First-principles data

Formula & Space group & Theory & Result \\
\hline
HgSe & Pm-3n & r2SCAN+rVV10 & Hg–Se nearest-neighbor distance 2.68 Å \\
CuY$_{2}$N & Cmcm & r²SCAN & Y–N nearest-neighbor distance 2.39 Å; smallest copper–copper separation d$_{min}$ 2.70 Å \\
CsKWF6 & P-31c & r2SCAN+U & W–F nearest-neighbor distance 1.98 Å; K–F nearest-neighbor distance 2.65 Å; Cs–F nearest-neighbor distance 3.02 Å \\
Rh$_{10}$BP$_{4}$ & R-3m & r²SCAN & Rh–B nearest-neighbor distance 2.16 Å; Rh–P nearest-neighbor distance 2.30 Å \\
In$_{2}$PtNiMg$_{2}$Li$_{2}$ & P-4m2 & r²SCAN & Li–In nearest-neighbor distance 2.71 Å; Ni–In nearest-neighbor distance 2.71 Å; Li–Mg nearest-neighbor distance 2.76 Å; Mg–Pt nearest-neighbor distance 2.76 Å \\
Ir$_{9}$CoNb$_{2}$ & P4/mmm & r²SCAN & Co–Ir nearest-neighbor distance 2.70 Å; smallest iridium–iridium separation d$_{min}$ 2.70 Å; Nb–Ir nearest-neighbor distance 2.72 Å \\
Tl3ScSb2Te6 & C2/m & r2SCAN+rVV10 & Sc–Te nearest-neighbor distance 2.96 Å; Sb–Te nearest-neighbor distance 3.06 Å; Tl–Te nearest-neighbor distance 3.37 Å \\
Sr$_{6}$AsP$_{2}$Cl$_{3}$ & C2/m & r2SCAN+rVV10 & Sr–P nearest-neighbor distance 2.98 Å; Sr–As nearest-neighbor distance 3.03 Å; Sr–Cl nearest-neighbor distance 3.18 Å \\
Na14Mg2O9 & P-3 & r²SCAN & Mg–O nearest-neighbor distance 2.00 Å; Na–O nearest-neighbor distance 2.32 Å \\
Sn$_{3}$PdLa$_{2}$ & Cm & r²SCAN & Pd–Sn nearest-neighbor distance 2.67 Å; La–Sn nearest-neighbor distance 3.27 Å \\
Ru$_{4}$YB$_{4}$ & I4$_{1}$/acd & r²SCAN & smallest boron–boron separation d$_{min}$ 1.80 Å; Ru–B nearest-neighbor distance 2.12 Å; Y–Ru nearest-neighbor distance 2.91 Å \\
RuPbAg$_{2}$Cl$_{8}$ & P-1 & r2SCAN+rVV10 & Ru–Cl nearest-neighbor distance 2.31 Å; Ag–Cl nearest-neighbor distance 2.55 Å; Pb–Cl nearest-neighbor distance 2.85 Å \\
ZrRb$_{2}$At$_{6}$ & Fm-3m & r2SCAN+rVV10 & Zr–At nearest-neighbor distance 2.96 Å; Rb–At nearest-neighbor distance 4.17 Å \\
ScTiCoNi & F-43m & r²SCAN & Sc–Co nearest-neighbor distance 2.66 Å; Ti–Co nearest-neighbor distance 2.66 Å; Ti–Ni nearest-neighbor distance 2.66 Å \\
AlLiSi & F-43m & r²SCAN & Al–Si nearest-neighbor distance 2.56 Å; Li–Si nearest-neighbor distance 2.56 Å \\
Y$_{2}$CaTe$_{4}$ & Cmcm & r2SCAN+rVV10 & Y–Te nearest-neighbor distance 3.00 Å; Ca–Te nearest-neighbor distance 3.12 Å \\